1. Sr2GaSn [Amm2, orthorhombic]: r2SCAN+rVV10 cell volume 260.3 Å³, number of atoms in the cell 8
2. Ag3Sc2Au2Zn [P-4m2, tetragonal]: DFT (r2SCAN) unit cell volume 141.7 Å³, number of atoms in the cell 8
3. La3RhPd2Sn3 [P-62m, hexagonal]: DFT (r2SCAN) unit cell volume (9 atoms) 213.3 Å³, volume per atom 23.70 Å³
4. ZrNbWAl9 [Fmm2, orthorhombic]: PET-OMAD-S (machine-learned potential) cell volume (48 atoms) 756.8 Å³, volume per atom 15.77 Å³